formula & method & remark & result \\
\hline
GaAs with 15% GaP, doped with 10^19.2 cm⁻³ Mg, grown at 725 °C with anion share 0 and 10^−1.5 bar of hydrogen, annealed at 375 °C & VASP (PBEsol with hybrid band edges) & - & decimal logarithm of the hole number density per cubic centimetre 18.29; common logarithm of the solubility per cubic centimeter 17.98; dopant chemical potential relative to saturation 0.261 eV \\
SnS grown at 700 °C with anion share 1, incorporating 50% SnSe and 10^18.6 thallium atoms per cm³ & VASP (PBEsol with hybrid band edges) & - & decimal logarithm of the hole number density per cubic centimetre 19.82; acceptor energy level 0.00151 eV; common logarithm of the compensating charge per cubic centimetre 15.15; common logarithm of the solubility per cubic centimeter 20.70; dopant chemical potential relative to saturation -0.679 eV \\
ZnTe with 10^15 lithium dopant atoms per cubic centimetre, synthesized at 930 °C with the anion share set to 1 & our DFT code (r2SCAN) & - & decimal logarithm of the hole number density per cubic centimetre 19.34; common logarithm of the compensating charge per cubic centimetre 14.18; dopant chemical potential relative to saturation -1.60 eV \\
solid solution of 24 mol% GaAs in GaP, Be-doped at a level of 10^17.25 cm⁻³, grown under hydrogen (10^−1 bar, 800 °C, anion share 0.4) and thermally annealed at 550 °C & HSE (33% exact exchange) defect energies in mass action & - & decimal logarithm of the hole number density per cubic centimetre 17.22; dopant chemical potential relative to saturation -0.799 eV \\
WSe2 with 10^20.6 niobium dopant atoms per cubic centimetre, synthesized at 800 °C with the anion share set to 0.3 & our DFT code (r2SCAN) & - & decimal logarithm of the hole number density per cubic centimetre 20.60; acceptor energy level 0.0823 eV; dopant chemical potential relative to saturation -0.149 eV \\
GaSe with 10^18.31 cadmium dopant atoms per cubic centimetre, synthesized at 900 °C with the anion share set to 1 & VASP (PBEsol) & - & decimal logarithm of the hole number density per cubic centimetre 18.09; common logarithm of the compensating charge per cubic centimetre 16.96; dopant chemical potential relative to saturation -0.0293 eV \\
magnesium-doped CuScO2 with a dopant concentration of 10^19.4 cm⁻³, annealed at 600 °C after growth at 600 °C, an anion share of 1, a copper share of 0.5 and a hydrogen partial pressure of 10^−1.5 bar & VASP (PBEsol with hybrid band edges) & hydrogen from H2 or its compound with the anion, whichever gives it the lower chemical potential & decimal logarithm of the hole number density per cubic centimetre 16.44; common logarithm of the compensating charge per cubic centimetre 19.36; dopant chemical potential relative to saturation -0.200 eV \\
InSe with 10^15 cadmium dopant atoms per cubic centimetre, synthesized at 325 °C with the anion share set to 0.6 & our DFT code (r2SCAN) & - & decimal logarithm of the hole number density per cubic centimetre 15.00; common logarithm of the compensating charge per cubic centimetre 12.72; common logarithm of the solubility per cubic centimeter 16.39; dopant chemical potential relative to saturation -0.193 eV \\
BAs, doped with 10^18.83 cm⁻³ Be, grown at 900 °C with anion share 0 and 10^−1 bar of hydrogen, annealed at 600 °C & HSE (25% exact exchange, 33% in cubic BN) defect energies in mass action & - & decimal logarithm of the hole number density per cubic centimetre 18.83; dopant chemical potential relative to saturation -0.117 eV \\
solid solution of 40 mol% AlAs in AlSb, Be-doped at a level of 10^19.45 cm⁻³, grown under hydrogen (10^−1 bar, 900 °C, anion share 0.66) and thermally annealed at 450 °C & our DFT code (r2SCAN) & - & decimal logarithm of the hole number density per cubic centimetre 19.45; dopant chemical potential relative to saturation -0.318 eV \\
GaP with 10^16.72 zinc dopant atoms per cubic centimetre, synthesized at 850 °C with the anion share set to 0.48 & VASP (PBEsol with hybrid band edges) & - & decimal logarithm of the hole number density per cubic centimetre 16.70; acceptor energy level 0.0451 eV; dopant chemical potential relative to saturation -1.15 eV \\
SnS with 10^18.4 sodium dopant atoms per cubic centimetre, synthesized at 370 °C with the anion share set to 1 & our DFT code (r2SCAN) & - & decimal logarithm of the hole number density per cubic centimetre 19.70; dopant chemical potential relative to saturation -0.355 eV \\
MoSe2 grown at 1100 °C with anion share 0.65, incorporating 40% WSe2 and 10^20.5 niobium atoms per cm³ & VASP (PBEsol with hybrid band edges) & - & decimal logarithm of the hole number density per cubic centimetre 20.50; acceptor energy level 0.144 eV; common logarithm of the solubility per cubic centimeter 20.80; dopant chemical potential relative to saturation -0.194 eV \\
GaAs grown at 500 °C with anion share 0.5, incorporating 40% GaSb and 10^18.85 beryllium atoms per cm³ & VASP (PBEsol with hybrid band edges) & - & decimal logarithm of the hole number density per cubic centimetre 18.85; common logarithm of the compensating charge per cubic centimetre 13.09; dopant chemical potential relative to saturation -0.172 eV \\
GaAs with 30% GaSb, doped with 10^18.5 cm⁻³ Be, grown at 600 °C with anion share 0.5 & our DFT code (r2SCAN) & - & decimal logarithm of the hole number density per cubic centimetre 18.50; common logarithm of the solubility per cubic centimeter 20.36; dopant chemical potential relative to saturation -0.724 eV \\
solid solution of 35 mol% GaP in GaAs, Mg-doped at a level of 10^18.8 cm⁻³, grown under hydrogen (10^−1 bar, 1000 °C, anion share 0.75) and thermally annealed at 475 °C & HSE (33% exact exchange) defect energies in mass action & - & decimal logarithm of the hole number density per cubic centimetre 18.80; dopant chemical potential relative to saturation -0.167 eV \\
WS2 with 10^20.6 niobium dopant atoms per cubic centimetre, synthesized at 900 °C with the anion share set to 0.8 & our DFT code (r2SCAN) & - & decimal logarithm of the hole number density per cubic centimetre 20.60; acceptor energy level 0.110 eV; common logarithm of the solubility per cubic centimeter 20.74; dopant chemical potential relative to saturation -0.100 eV \\
GaSb with 10^19 beryllium dopant atoms per cubic centimetre, synthesized at 500 °C with the anion share set to 0.6 & HSE (33% exact exchange) defect energies in mass action & - & decimal logarithm of the hole number density per cubic centimetre 19.00; common logarithm of the compensating charge per cubic centimetre 12.41; dopant chemical potential relative to saturation -0.226 eV \\
solid solution of 25 mol% GaAs in GaP, Be-doped at a level of 10^17.25 cm⁻³, grown under hydrogen (10^−1 bar, 600 °C, anion share 0.7) and thermally annealed at 475 °C & VASP (PBEsol with hybrid band edges) & - & decimal logarithm of the hole number density per cubic centimetre 17.22; common logarithm of the solubility per cubic centimeter 18.42; dopant chemical potential relative to saturation -0.401 eV \\
4H-SiC, doped with 10^16.7 cm⁻³ B, grown at 1550 °C with anion share 1 and 10^−1 bar of hydrogen & VASP (PBEsol) & hydrogen from H2 or its compound with the anion, whichever gives it the lower chemical potential & decimal logarithm of the hole number density per cubic centimetre 16.50; acceptor energy level 0.160 eV; dopant chemical potential relative to saturation -1.07 eV \\
GaSb doped to 10^20.4 cm⁻³ with zinc, grown at 400 °C in 10^−1 bar of hydrogen with the anion chemical potential a fraction 0.6 of the way from the anion-poor to the anion-rich limit, and subsequently annealed at 400 °C & VASP (PBEsol) & - & decimal logarithm of the hole number density per cubic centimetre 20.40; acceptor energy level 0.0105 eV \\
SnO, doped with 10^18.75 cm⁻³ Tl, grown at 300 °C with anion share 1 & our DFT code (r2SCAN) & - & decimal logarithm of the hole number density per cubic centimetre 19.37; common logarithm of the solubility per cubic centimeter 19.32; dopant chemical potential relative to saturation -0.0828 eV \\
CdTe grown at 750 °C with anion share 0.65, incorporating 8% MgTe and 10^17 phosphorus atoms per cm³ & VASP (PBEsol with hybrid band edges) & - & decimal logarithm of the hole number density per cubic centimetre 16.90; acceptor energy level 0.0811 eV; dopant chemical potential relative to saturation -0.148 eV \\
SnSe with 10^18 sodium dopant atoms per cubic centimetre, synthesized at 340 °C with the anion share set to 1 & VASP (PBEsol with hybrid band edges) & - & decimal logarithm of the hole number density per cubic centimetre 18.35; dopant chemical potential relative to saturation -0.351 eV \\
solid solution of 40 mol% ZnS in ZnSe, Li-doped at a level of 10^17 cm⁻³, grown under hydrogen (10^−1 bar, 825 °C, anion share 1) and thermally annealed at 500 °C & our DFT code (r2SCAN) & hydrogen from H2 or its compound with the anion, whichever gives it the lower chemical potential & decimal logarithm of the hole number density per cubic centimetre 17.12; common logarithm of the solubility per cubic centimeter 20.08; dopant chemical potential relative to saturation -1.12 eV \\
CuBr with 50% CuI, doped with 10^17.9 cm⁻³ Li, grown at 280 °C with anion share 1 & VASP (PBEsol with hybrid band edges) & - & decimal logarithm of the hole number density per cubic centimetre 18.40; acceptor energy level 0.194 eV; common logarithm of the compensating charge per cubic centimetre 18.24 \\
MoTe2 with 10^20.1 antimony dopant atoms per cubic centimetre, synthesized at 800 °C with the anion share set to 0 & HSE06 defect energies with mass action & - & decimal logarithm of the hole number density per cubic centimetre 18.85; dopant chemical potential relative to saturation 0.144 eV \\
Al/Ge co-doped 4H-SiC (N_Al = 10^20.1 cm⁻³, N_Ge = 10^19.8 cm⁻³, T_growth = 1525 °C, anion share = 1) & VASP (PBEsol with hybrid band edges) & - & decimal logarithm of the hole number density per cubic centimetre 17.39; common logarithm of the compensating charge per cubic centimetre 18.3; dopant chemical potential relative to saturation 0.456 eV \\
CdTe grown at 600 °C with anion share 0.1, incorporating 50% ZnTe and 10^17.3 arsenic atoms per cm³ & our DFT code (r2SCAN) & - & decimal logarithm of the hole number density per cubic centimetre 17.24; acceptor energy level 0.0482 eV; dopant chemical potential relative to saturation -0.820 eV \\
10^20 cm⁻³ Ga-doped Si after growth at 1200 °C in 10^−2 bar of hydrogen followed by an anneal at 375 °C & VASP (PBEsol with hybrid band edges) & - & decimal logarithm of the hole number density per cubic centimetre 20.00; acceptor energy level 0.0431 eV; common logarithm of the solubility per cubic centimeter 20.04; dopant chemical potential relative to saturation -0.0254 eV \\
GaP doped to 10^15.6 cm⁻³ with carbon and heat-treated at 475 °C following growth at 1000 °C in 10^−1 bar of hydrogen with the anion chemical potential a fraction 0.5 of the way from the anion-poor to the anion-rich limit & our DFT code (r2SCAN) & - & decimal logarithm of the hole number density per cubic centimetre 15.60; dopant chemical potential relative to saturation 0.187 eV \\
4H-SiC, doped with 10^17.2 cm⁻³ Al, grown at 2000 °C with anion share 0.5 and 10^−1 bar of hydrogen, annealed at 1200 °C & VASP (PBEsol with hybrid band edges) & hydrogen from H2 or its compound with the anion, whichever gives it the lower chemical potential & decimal logarithm of the hole number density per cubic centimetre 15.31; common logarithm of the compensating charge per cubic centimetre 14.88; common logarithm of the solubility per cubic centimeter 20.01; dopant chemical potential relative to saturation -1.85 eV \\